Zr₂AuZn₃ (#166); PET-OMat-S (machine-learned potential); cell volume V (hexagonal axes): 316.1 Å³; number of formula units Z: 3
ICl (#14); rVV10; unit-cell volume (Z = 8): 533.4 Å³
Pt₃Cd (#123); r²SCAN+rVV10; unit cell volume: 63.50 Å³; number of formula units Z: 1
Sn₅As₆ (#12); r2SCAN meta-GGA; unit-cell volume: 581.9 Å³; number of atoms in the cell: 22
Sc₅Se₄S (#87); DFT (PBEsol); conventional cell volume: 383.2 Å³; number of atoms in the cell: 20
Ga₇P₆Sb (#160); r2SCAN meta-GGA; unit-cell volume (hexagonal axes, Z = 3): 897.6 Å³
Hf4Co2SnSb (P-1); r2SCAN meta-GGA; cell volume V (Z = 2): 309.5 Å³
Ag₂HgI₄ (#121); r²SCAN+D3(BJ); conventional cell volume (14 atoms): 516.3 Å³
NaOH (#4); r²SCAN+rVV10; unit-cell volume: 56.82 Å³; number of atoms in the cell: 6
Ag₆Au₂TeSe₃ (#146); r2SCAN meta-GGA; unit cell volume (hexagonal axes, 36 atoms): 832.2 Å³
NaMgF₃ (#62); r²SCAN+rVV10; unit-cell volume: 219.6 Å³; number of atoms in the cell: 20
Fe₂Ga₂Se₅ (#164); BEEF-vdW (remark: not the ground state); volume of the unit cell: 212.0 Å³; number of formula units Z: 1
Ga5Sb4As (I-4m2); PET-MAD-S 1.6 (machine-learned potential); cell volume: 552.7 Å³; number of atoms in the cell: 20
Zr₃Si₂ (#127); DFT-LDA; unit cell volume: 178.1 Å³; number of formula units Z: 2
Sn₃As₂Se₆ (#147); r2SCAN meta-GGA; unit cell volume (11 atoms): 313.7 Å³; volume per atom: 28.52 Å³
VPoCl6 (R3); r²SCAN+U; unit-cell volume (hexagonal axes, Z = 3): 689.3 Å³
InGa₂Sb₃ (#21); DFT (PBEsol); unit-cell volume: 732.0 Å³; number of atoms in the cell: 24
SrGeF₆ (#225); BEEF-vdW; volume of the unit cell (32 atoms): 626.8 Å³
Ac₂GaAlO₆ (#225); r2SCAN meta-GGA; unit cell volume: 475.2 Å³; number of atoms in the cell: 40
Rh3Cu (C2/m); r2SCAN meta-GGA; unit-cell volume: 106.2 Å³; number of formula units Z: 2
Ca₄Cd₂As₂BiSb (#8); PET-OMAD-S+D3(BJ) (machine-learned potential); unit-cell volume: 511.1 Å³; number of atoms in the cell: 20
Sm₃YO₄Br₄ (#107); DFT (PBEsol); unit-cell volume (24 atoms): 489.0 Å³; volume per atom: 20.38 Å³
C15H8O7S (P-1); r²SCAN+rVV10; cell volume V (Z = 2): 607.6 Å³
B₂CO (#122); DFT (PBEsol); unit-cell volume (Z = 4): 102.0 Å³